Calculated properties

- trigonal Mg2SiO4 (space group #164): r²SCAN net moment per formula unit 0.00 μB